Simulation summary

formula; symmetry; functional; result
Sc2PdAu; P4/mmm; r2SCAN; "avg. Bader charge (Sc) 1.63 e; avg. Bader charge (Pd) -1.62 e; avg. Bader charge (Au) -1.64 e"
C7H11CuI2N2; C2/m; r2SCAN+rVV10; "avg. Bader charge (N) -1.33 e; avg. Bader charge (H) 0.17 e; avg. Bader charge (Cu) 0.37 e; avg. Bader charge (C) 0.21 e; avg. Bader charge (I) -0.54 e"
Cs3YSc2Se6; C2/m; r2SCAN+rVV10; "avg. Bader charge (Cs) 0.77 e; avg. Bader charge (Y) 1.97 e; avg. Bader charge (Sc) 1.83 e; avg. Bader charge (Se) -1.32 e"
TiRuGe; Ima2; r2SCAN; "avg. Bader charge (Ti) 1.45 e; avg. Bader charge (Ru) -0.80 e; avg. Bader charge (Ge) -0.65 e"
NbV3(PO4)6; P1; r2SCAN+U; "avg. Bader charge (Nb) 3.03 e; avg. Bader charge (V) 2.42 e; avg. Bader charge (P) 3.92 e; avg. Bader charge (O) -1.41 e"
Ca3Fe2O5Br2; I4/mmm; r2SCAN+U+rVV10; "avg. Bader charge (Ca) 1.60 e; avg. Bader charge (Fe) 1.83 e; avg. Bader charge (O) -1.38 e; avg. Bader charge (Br) -0.78 e"
CeFe2Si2; I4/mmm; r2SCAN; "avg. Bader charge (Ce) 1.45 e; avg. Bader charge (Fe) 0.10 e; avg. Bader charge (Si) -0.82 e"
CeCdV2O8; I-4m2; r2SCAN; "avg. Bader charge (Ce) 2.49 e; avg. Bader charge (Cd) 1.47 e; avg. Bader charge (V) 2.26 e; avg. Bader charge (O) -1.06 e"
PbFe2(SeO3)4; P1; r2SCAN+U; "avg. Bader charge (Pb) 1.54 e; avg. Bader charge (Fe) 2.00 e; avg. Bader charge (Se) 2.08 e; avg. Bader charge (O) -1.15 e"
Y2Zn5Ge; Cmcm; r2SCAN; "avg. Bader charge (Y) 1.67 e; avg. Bader charge (Zn) -0.40 e; avg. Bader charge (Ge) -1.34 e"
NbMoCo6; P-6m2; r2SCAN; "avg. Bader charge (Nb) 1.23 e; avg. Bader charge (Mo) 0.72 e; avg. Bader charge (Co) -0.32 e"
ZnPaF6; Fm-3m; r2SCAN; "avg. Bader charge (Zn) 1.57 e; avg. Bader charge (Pa) 2.94 e; avg. Bader charge (F) -0.75 e"
AuZr6N4; Cmcm; r2SCAN; "avg. Bader charge (Au) -2.27 e; avg. Bader charge (Zr) 1.69 e; avg. Bader charge (N) -1.97 e"
InCrS2; Cm; r2SCAN; "avg. Bader charge (In) 0.62 e; avg. Bader charge (Cr) 1.41 e; avg. Bader charge (S) -1.01 e"
SrTiTaIr2; I-4m2; r2SCAN; "avg. Bader charge (Sr) 1.35 e; avg. Bader charge (Ti) 1.40 e; avg. Bader charge (Ta) 1.18 e; avg. Bader charge (Ir) -1.97 e"
C2H9N4O4PS; P-1; r2SCAN+rVV10; "avg. Bader charge (C) 1.33 e; avg. Bader charge (H) 0.54 e; avg. Bader charge (P) 3.87 e; avg. Bader charge (O) -1.51 e; avg. Bader charge (N) -1.32 e; avg. Bader charge (S) -0.06 e"